DFT results

tetragonal NbAl [I4₁/amd] by PBEsol+DMFT → electronic heat capacity coefficient 2.030 mJ/(mol K²)